DFT results

Q: What does r²SCAN give for the (11-20) surface of TiWTaC3 (P3m1) (9.2 Å film)?
A: The DOS within ~0.2 eV of EF is 0.344 states/eV per atom.

Q: What does GGA-PBEsol give for L12 ScGa3 (Pm-3m) (on the lattice of ScAl3) (remark: doubtful)?
A: The average band velocity magnitude at EF is 6.245 10⁵ m/s.

Q: What does r2SCAN+rVV10 give for HgReCl6 (P-31c)?
A: The net magnetization is 0.00 μB/atom.

Q: What does GGA-PBE give for HgMgSe2 (P3m1, #156)?
A: The harmonic mean of the directional hole effective masses is 0.148 m₀.

Task: estimate the PBEsol with the coupling to phonons result for Ti2AuC (P63/mmc).
Answer: electronic specific heat coefficient γ 14.04 mJ/(mol K²)

Q: What does GGA-PBE give for RbNdSe2 (R-3m)?
A: The volumetric mass density is 4.83 g/cm³.

Q: What does r²SCAN give for OsRhIr6 (Fm-3m, #225)?
A: The formation energy per atom is 0.00 eV/atom.

Task: estimate the r2SCAN+rVV10 result for Ag2ZnTiO4 (C2/m, #12).
Answer: volumetric mass density 6.59 g/cm³, energy relative to competing phases 3 meV atom⁻¹ and energy of cohesion 4.79 eV/atom

Q: What does r2SCAN give for a crystal of germanium grown at 850 °C with gallium impurities at a density of 10^19.63 cm⁻³?
A: The common logarithm of the number of holes per cubic centimeter is 19.63, the acceptor transition level relative to the VBM is 0.00847 eV and the chemical-potential supersaturation is -0.819 eV.

Q: What does r²SCAN give for Tl5SbO5 (Cmc21, #36)?
A: The electron band mass is 0.87 m₀.

Task: estimate the r2SCAN+rVV10 result for NiBr2Cl2 (P-3m1, #164).
Answer: mean atomic volume 24.0 Å³/atom

Q: What does r²SCAN give for Na2CdSiS4 (I-4)?
A: The volumetric mass density is 2.71 g/cm³, the energy relative to competing phases is 20 meV atom⁻¹ and the energy of cohesion is 3.54 eV/atom.